First-principles data

| compound | space group | functional | mean linear thermal expansion coefficient at 300 K [10⁻⁶/K] | mean Grüneisen parameter at 300 K | heat capacity at constant pressure at 300 K [J/(mol K)] | entropy at 298.15 K [J/(mol K)] |
|---|---|---|---|---|---|---|
| Ru4AlGe3 | Im-3m | DFT-PBEsol | 9.965 | 2.455 | 190.32 | 236.24 |